Calculated properties

With r2SCAN+rVV10, we obtain for C6H15ClN2S in P-1 a me* of 8.90 mₑ. With r2SCAN meta-GGA, we obtain for the chromium protactinium selenide CrPaSe4 in C2/c a me* of 1.70 mₑ. With vdW-DF3-opt1, we obtain for Al2As2Ga3InP4 in Cm a me* of 0.09 mₑ. Calculations on Ca3EuI2N2 in P3m1 with r2SCAN meta-GGA yield a me* of 1.00 mₑ. With HSE06+D3, we obtain for C4H5ClN2O4 in P21/c a me* of 6.33 mₑ. Calculations on C12H8CuN5S2 in P-1 with r2SCAN+rVV10 yield a me* of 5.70 mₑ. Calculations on the strontium magnesium bismuth antimonide Sr2MgBiSb in Cmc21 with r2SCAN+rVV10 yield a me* of 0.31 mₑ. With DFT-LDA, we obtain for Ba5As2OSe in P4/mmm a me* of 0.30 mₑ. Calculations on CaMg2S3 in P-3m1 with r2SCAN meta-GGA yield a me* of 0.52 mₑ. With r2SCAN+rVV10, we obtain for Cl6KLiTe in P312 a me* of 1.70 mₑ. Calculations on F2O2W in Cmcm with r2SCAN+rVV10 yield a me* of 1.20 mₑ. With r2SCAN meta-GGA, we obtain for Al2Li2S3Se in C2 a me* of 0.42 mₑ.